Simulation summary

tetragonal Ni5GeGa (space group No. 123)
functional: r2SCAN+rVV10
unit cell volume (Z = 1): 83.12 Å³